{"compound": "cobalt monoxide", "space_group": "No. 194", "method": "r2SCAN+U", "volume of the unit cell [Å³]": 38.88, "number of formula units Z": 2}
{"compound": "CuTlS", "space_group": "No. 129", "method": "r2SCAN+rVV10", "volume of the unit cell [Å³]": 122.8, "number of formula units Z": 2, "volume per atom [Å³]": 20.47}